First-principles data

Formula & Symmetry & System & Functional & Remark & Result \\
\hline
cesium strontium bromide (Cs$_{2}$Sr$_{3}$Br$_{8}$) & C2/m, #12 & - & r2SCAN+rVV10 & - & energy above hull (E$_{hull}$) 70 meV atom⁻¹; cohesive energy per atom 3.75 eV/atom; theoretical density 3.37 g/cm³ \\
holmium osmium boride (HoOsB$_{2}$) & Pnma, #62 & - & r2SCAN meta-GGA & - & average volume per atom 12 A^3/atom \\
CsKAg2Te2 & P-3m1 & - & a thermal average over PBEsol's bands (fitted to HSE06's, with spin-orbit coupling) & - & HSE06 hole conductivity mass m*$_{cond}$ 0.221 mₑ \\
monoclinic CaNiP2O7 & P2_1/c & - & r2SCAN+U & - & magnetic moment per atom 0.0 μ_B/atom \\
ScTiAl$_{6}$ intermetallic & P4/mmm, #123 & - & HSE06 hybrid DFT & doubtful: it includes the strain energy of another functional's geometry & E$_{form}$ -0.5 eV/atom \\
IrCoZn$_{6}$ intermetallic & Pmm2, #25 & - & DFT (PBEsol) & - & density of electronic states g(E) within roughly 0.2 eV on either side of the Fermi level 0.449 states/eV per atom; Voigt–Reuss–Hill shear modulus 53.18 GPa; Young's modulus E in the Hill approximation 142.8 GPa; ν (Hill average) 0.343; polycrystalline longitudinal sound velocity 4.640 km/s; polycrystalline transverse sound velocity 2.270 km/s \\
LiY2Cu2 & P4/mbm & - & r2SCAN-L & doubtful: it includes the strain energy of another functional's geometry & E$_{form}$ -0.2 eV/atom \\
K2Co3S4 & Fddd & - & r2SCAN meta-GGA & - & number of 3p electrons per potassium atom in filled states 6.0; VBM-referenced center of mass of the occupied K 3p partial DOS -14.13 eV; number of 3d electrons per cobalt atom in filled states 7.7; VBM-referenced center of mass of the occupied Co 3d partial DOS -1.39 eV; number of 3p electrons per sulfur atom in filled states 4.7; VBM-referenced center of mass of the occupied S 3p partial DOS -3.66 eV \\
Cs$_{2}$LiLa(BO$_{3}$)$_{2}$ & Pbcm, #57 & - & r2SCAN meta-GGA & - & vibrational Helmholtz energy A$_{vib}$ at 50 K 78 meV atom⁻¹; vibrational Helmholtz energy A$_{vib}$ at 100 K 75 meV atom⁻¹; vibrational Helmholtz energy A$_{vib}$ at 200 K 61 meV atom⁻¹; vibrational Helmholtz energy A$_{vib}$ at 298 K 40 meV atom⁻¹; vibrational Helmholtz energy A$_{vib}$ at 600 K -59 meV atom⁻¹; vibrational Helmholtz energy A$_{vib}$ at 1000 K -243 meV atom⁻¹ \\
PdAg$_{2}$ intermetallic & P$\bar{3}$m1, #164 & - & r2SCAN meta-GGA & - & G-modulus 40 GPa; modulus of elasticity in tension 110 GPa \\
copper magnesium tin telluride (Cu$_{2}$MgSnTe$_{4}$) & I$\bar{4}$2m, #121 & T = 300 K & r2SCAN+rVV10 & - & cubic anharmonic force as a percentage of the harmonic force at classical thermal displacements 22; percentage share of four-phonon interactions in the scattering of heat-conducting phonons 19; percentage of lattice thermal conductivity from wave-like tunnelling 1 \\
Te2SeO7 & Pmn21 & C on O's site, site 2a at 0 0.66 0.56, in equilibrium with the phases into which the crystal would decompose & r2SCAN+rVV10 with HSE06 band edges & - & formation energy (E$_{F}$ = E$_{g}$/2) 4.91 eV \\
Sc$_{4}$AsSe$_{3}$ & Cmmm, #65 & - & DFT (PBEsol) & - & softest optical mode frequency at q = 0 (negative if unstable) 83.25 cm-1 \\
Cu$_{3}$VO$_{3}$Te & R3m, #160 & - & LDA+U & - & mean clamped-ion dielectric constant 5.656; direction-averaged n(0) 2.378 \\
BaSrTcO4 & I4mm & - & r2SCAN meta-GGA & - & average Ba Bader charge 1.53 e; average Sr Bader charge 1.61 e; average Tc Bader charge 2.06 e; average O Bader charge -1.30 e \\
NdZnSbO & P4/nmm, #129 & T = 300 K & r2SCAN meta-GGA & - & κ$_{lat}$ 3.4 W m⁻¹ K⁻¹; isotopically pure lattice thermal conductivity 3.5 W m⁻¹ K⁻¹; polycrystalline lattice thermal conductivity (100 nm grain size) 2.6 W m⁻¹ K⁻¹; lattice contribution to the thermal diffusivity 1.9 mm²/s; constant-volume volumetric heat capacity ρc_v 1.82 MJ/(m³ K); heat-capacity-weighted anharmonic phonon linewidth as a percentage of frequency 2.5 \\
YAlSbAsO8 & I-4m2 & on the lattice of YScSbAsO8 & HSE06 hybrid DFT & - & calculated E$_{g}$ (direct) 3.163 eV \\
helium & P6$_{3}$/mmc, #194 & - & HSE06+BSE & - & exciton binding energy (lowest direct state) 5.410 eV; lowest dipole-allowed exciton energy 15.11 eV; real part of the complex refractive index at 589 nm with excitonic effects 1.139 \\
gallium titanium oxide (Ga$_{2}$Ti$_{2}$O$_{7}$) & P2$_{1}$/c, #14 & - & r2SCAN meta-GGA & - & first moment of the normalized gallium partial phonon density of states 232 cm-1; first moment of the normalized titanium partial phonon density of states 367 cm-1; first moment of the normalized oxygen partial phonon density of states 445 cm-1 \\
zirconium oxide & Pnma, #62 & T = 600 K & r2SCAN meta-GGA & - & 50% thermal conductivity accumulation frequency at 100 nm grain size 109 cm-1; 90% thermal conductivity accumulation frequency at 100 nm grain size 366 cm-1 \\
ordered Sr$_{0.5}$Ca$_{0.5}$Sb$_{2}$ & P$\bar{1}$, #2 & +0.5% equibiaxial strain in (001) & r2SCAN meta-GGA & - & calculated band-gap energy 0.0 eV \\
rubidium lithium thallium fluoride (RbLiTlF$_{5}$) & C2/c, #15 & - & r2SCAN meta-GGA & - & average volume per atom 17 A^3/atom \\
Pd$_{9}$Au$_{2}$Zn intermetallic & P4/mmm, #123 & - & r2SCAN meta-GGA & - & bulk modulus K 175 GPa \\
film of Fm$\bar{3}$m Ag(111) on P4$_{2}$/n Nb$_{3}$Si(110) & - & - & r2SCAN+rVV10 & - & W$_{sep}$ 3.14 J m⁻²; shortest interatomic distance across the interface 2.81 Å; Φ(Ag) − Φ(Nb$_{3}$Si) -0.0875 eV \\